Calculated properties

orthorhombic VFeBC in Cmcm, #63 was studied in r2SCAN, where its unit cell volume (16 atoms) equals 135.4 Å³ and its volume per atom equals 8.460 Å³.